Simulation summary

With r2SCAN, we obtain for K2Cd2PoO6 (C2/m) a m_e* of 0.53 m₀.
Calculations on LiBr (P63mc) (at 3 GPa) with PBEsol yield a m_e* of 0.39 m₀.
With r²SCAN+U, we obtain for AlFeMg₁₄O₁₆ (Pmmm) a m_e* of 0.38 m₀.
With r²SCAN+rVV10, we obtain for Cl₆PbTlTm (P-31c) a m_e* of 1.50 m₀.
Calculations on Li₇O₆Ta (R3) with r2SCAN yield a m_e* of 4.00 m₀.
Calculations on F₆FeTl₂Zn (Immm) with r²SCAN+U yield a m_e* of 0.53 m₀.
Calculations on FHHgO (P2₁2₁2₁) with r2SCAN yield a m_e* of 0.57 m₀.
With r2SCAN, we obtain for orthorhombic CuO₂Sr a m_e* of 2.50 m₀.
With r²SCAN+rVV10, we obtain for C₁₅H₁₀BrFO₂S (P-1) a m_e* of 3.80 m₀.
With r2SCAN, we obtain for GaB4As3PSb (P1) (at 6 GPa) (remark: doubtful) a m_e* of 0.30 m₀.
Calculations on Na₃S₈Y₃Zr (R-3m) with r2SCAN yield a m_e* of 0.81 m₀.
Calculations on Cl₈In₂Mn₃ (C2/m) with r²SCAN+U+rVV10 yield a m_e* of 4.90 m₀.
Calculations on AsCo₄P₃S₄ (Cm) with r2SCAN (remark: doubtful: the gap is so narrow that the bands may be inverted) yield a m_e* of 0.73 m₀.
Calculations on CaGe₂S₃ (I4/mmm) (on the lattice of CaSn2S3) with GLLB-SC yield a m_e* of 0.24 m₀.
With TASK, we obtain for ordered Ba₀.₅Sr₀.₅Cl₂ (P4/mmm) (1 + 1 superlattice) a m_e* of 0.82 m₀.
With r2SCAN, we obtain for BeZnGe2P2As2 (P1) (remark: doubtful) a m_e* of 0.39 m₀.
With r²SCAN+rVV10, we obtain for AuHK₂ (Cmcm) a m_e* of 0.51 m₀.
Calculations on MgHgMn2Te4 (R3m) with r2SCAN (remark: not the ground state) yield a m_e* of 0.09 m₀.
Calculations on C₁₈H₂₄CuN₂O₁₂ (P-1) with r²SCAN+rVV10 yield a m_e* of 5.30 m₀.
With r²SCAN+U, we obtain for βII-Li₂MnO₄Si a m_e* of 0.51 m₀.
Calculations on Rb2PI5 (I4mm) with HISS yield a m_e* of 0.49 m₀.
With r²SCAN+rVV10, we obtain for C8H16Cl3N4S2Sb (P-1) a m_e* of 6.10 m₀.
Calculations on InAlS2 (C2/m) with r²SCAN+rVV10 yield a m_e* of 0.29 m₀.
Calculations on Ra3Sr3S5O (Cm) with PBEsol (remark: doubtful) yield a m_e* of 0.45 m₀.
With r2SCAN, we obtain for CuO₃Ra₂ (Immm) a m_e* of 1.00 m₀.
With r2SCAN, we obtain for O₆PbSbV (P312) a m_e* of 1.40 m₀.
With r2SCAN, we obtain for MgP₂ (Pna2₁) a m_e* of 0.63 m₀.
With r2SCAN, we obtain for CdPb₄S₄Se (R3m) (on the lattice of MgPb4S4Se) a m_e* of 0.27 m₀.
Calculations on BiK₂Mg₂Sb (P4mm) with r2SCAN yield a m_e* of 0.13 m₀.
Calculations on In3Al2P2Sb3 (R3m) with TASK yield a m_e* of 0.17 m₀.
With r2SCAN, we obtain for AuORb (I4/mmm) a m_e* of 0.46 m₀.
Calculations on Rb3TaSeTe3 (R3m) with MVS yield a m_e* of 1.03 m₀.